With r²SCAN, we obtain for pyrite-type OsO₂ a volume of the conventional unit cell (12 atoms) of 117.6 Å³.

With r²SCAN, we obtain for CeAu₂Cd (space group No. 225) a unit cell volume of 359.8 Å³ and a number of atoms in the cell of 16.